DFT results

Cd2Hg2SSe2Te (C2) by PET-OMat-S (machine-learned potential) => unit cell volume 493.1 Å³, number of formula units Z 2